DFT results

r2SCAN gives Sc2Au3 in I4/mmm a states at the Fermi level per eV per atom of its element (Sc 3d) of 0.65 and a states at the Fermi level per eV per atom of its element (Au 5d) of 0.054.

r2SCAN gives MnVS3 in P21/m a states at the Fermi level per eV per atom of its element (Mn 3d) of 0.36, a states at the Fermi level per eV per atom of its element (V 3d) of 0.55 and a states at the Fermi level per eV per atom of its element (S 3p) of 0.23.

r2SCAN predicts that URu2Zn in P4/mmm has a states at the Fermi level per eV per atom of its element (U 6d) of 0.12, a states at the Fermi level per eV per atom of its element (U 5f) of 1.38, a states at the Fermi level per eV per atom of its element (Ru 4d) of 0.16 and a states at the Fermi level per eV per atom of its element (Zn 3d) of 0.009.

r2SCAN predicts that Ba2BiTeO6 in Fm-3m has a states at the Fermi level per eV per atom of its element (Ba 5d) of 0.010, a states at the Fermi level per eV per atom of its element (Bi 6s) of 0.032, a states at the Fermi level per eV per atom of its element (Bi 6p) of 0.30, a states at the Fermi level per eV per atom of its element (Te 5s) of 0.39, a states at the Fermi level per eV per atom of its element (Te 5p) of 0.046 and a states at the Fermi level per eV per atom of its element (O 2p) of 0.13.